| Compound | Symmetry | Case | Theory | Remark | Result |
|---|---|---|---|---|---|
| stannite Cu2CdSiTe4 | I-42m | Ge incorporated on the Te sublattice (Ge_Te), 25% Ge | r²SCAN | - | calculated energy gap between occupied and unoccupied states 0.000 eV |
| glassy (SnO2)0.54(ZnO)0.23(ZrO2)0.14(WO3)0.09 | - | - | r²SCAN | a learned potential made the glass | DC dielectric constant 15.134 |
| Ge2AsS2 | C2/m | holes | r²SCAN+SOC | The undoped crystal's own electrons and holes change the coefficient by 10 μV/K or more up to 10²¹ per cm³ at 300 K, up to 10²¹ at 600 K and up to 10²¹ at 900 K, and the second set's often at heavier doping and lower temperature too. Those values hang on the overlap, and on giving electrons and holes the same relaxation time. r2SCAN can close a real gap. HSE06 gives these bands no gap | Seebeck coefficient α for a doping density of 1e+18/cm³ at 900 K 15 uV/K; Seebeck coefficient α for a doping density of 1e+19/cm³ at 900 K 15 uV/K; Seebeck coefficient α for a doping density of 1e+20/cm³ at 900 K 14 uV/K |
| Ni5(TeO3)4Br2 | C2/c | - | r²SCAN+U+rVV10 | - | electron effective mass along [010] 5.7 m₀ |
| Fe2AsTe3 | Pm | - | r²SCAN | - | EFG tensor eigenvalue V_zz for As 21.6 ×10²¹ V/m²; electric field gradient asymmetry η at the arsenic nucleus 0.23; modulus of the arsenic nuclear quadrupole coupling e²Qq/h 162 MHz; frequency of the uppermost As NQR line 81.8 MHz |
| Mg3BN3 | P6_3/mmc | - | r²SCAN | - | maximum polar LO phonon wavenumber 1848 cm⁻¹ |
| HfZrTiNiPd3As4 | Pm | - | r²SCAN | - | PDOS(E_F) of arsenic 4p orbitals per eV per atom of As 0.062 |
| Ca3In2Bi4 | Pnnm | - | r²SCAN+rVV10 | - | EFG tensor eigenvalue V_zz for In -4.90 ×10²¹ V/m²; electric field gradient asymmetry η at the indium nucleus 0.48; modulus of the indium nuclear quadrupole coupling e²Qq/h 91.4 MHz; frequency of the uppermost In NQR line 14.9 MHz |
| AgSnSb2Te4 | P2/m | - | r²SCAN+rVV10 | - | resistivity × MFP, worst axis 15.3 ×10⁻¹⁶ Ω m² |
| LaSiBO5 stillwellite | P3_1 | - | r²SCAN | - | stiffness matrix element C11 225 GPa; stiffness matrix element C12 78.9 GPa; stiffness matrix element C13 123 GPa; stiffness matrix element C33 275 GPa; stiffness matrix element C44 70.1 GPa; stiffness matrix element C14 -3.9 GPa |
| B3As2Sb | I-4m2 | at 5 GPa | GGA-PBEsol | - | atomic volume 14 Å^3/atom |
| Tb2ZrS5 | Pnma | - | r²SCAN shifted to the HSE06 gap | 4f levels left out | calculated absorption onset relative to the band gap 0.51 eV; threshold energy for direct absorption of 10 per micrometer 3.01 eV; direct optical absorption coefficient α at λ = 589 nm 0.12 per μm; η_max of an ideal 0.5 μm thick solar cell (direct transitions only) 11.4 % |
| ZB GaAs | - | S-S pair (S_As–S_As) | HSE06 | - | M_tot (q = +2) 0 Bohr magnetons |
| CdZnBe3S5 | P1 | - | r²SCAN+rVV10 | - | E_form -1.1 eV per atom |
| SbTe5 | P2/m | - | r²SCAN+rVV10 | - | stiffness matrix element C44 17.6 GPa; stiffness matrix element C55 20.4 GPa; stiffness matrix element C66 7.7 GPa; stiffness matrix element C15 4.5 GPa; stiffness matrix element C25 22.8 GPa; stiffness matrix element C35 -8.0 GPa |
| AgIrS2 | P2_1/m | - | r²SCAN | - | effective hole mass along a direction tilted 2° from the normal to the a–b plane 0.53 m₀; b-axis hole effective mass 0.98 m₀; hole effective mass m_h* at 2° from [100] 1.1 m₀ |
| Sc3Se5 | P-1 | - | r²SCAN+rVV10 | - | magnetization M 0.0 Bohr magnetons per atom |
| BaPd9Ge2 | I4_1/amd | - | r²SCAN | - | modulus of the germanium nuclear quadrupole coupling e²Qq/h 34.9 MHz; frequency of the uppermost Ge NQR line 5.73 MHz |
| SrTiPt | P4/nmm | - | r²SCAN | - | average atomic basin volume of strontium from Bader analysis 22.3 Å^3; average atomic basin volume of titanium from Bader analysis 11.9 Å^3; average atomic basin volume of platinum from Bader analysis 40.5 Å^3 |
| Cs2CoF6(111) | Fm-3m | terminated by Cs over 3 F | r²SCAN+U | - | mean of the two principal surface stresses (tension positive) 0.3 N/m |
| BaMg2PdGa | P4/mmm | - | r²SCAN | - | shortest Pd–Ga bond length 2.46 Å; shortest Mg–Pd bond length 2.55 Å; shortest Ba–Mg bond length 3.54 Å |
| LaAu2Si2 | I4/mmm | - | r²SCAN | - | superconducting transition temperature for μ* = 0.10 0.22 K; superconducting transition temperature for μ* = 0.16 0.00 K |
| VNiPt4 | C2/m | - | r²SCAN | - | N(E_F) with SOC 0.93 per eV per atom; cohesive energy with SOC 5.28 eV per atom |
| LiBaHoS3 | Cmcm | - | r²SCAN shifted to the HSE06 gap | - | refractive index along the a axis at 589 nm 2.39; index of refraction along b at a wavelength of 589 nm 2.32; RI at 589 nm (along c) 2.34 |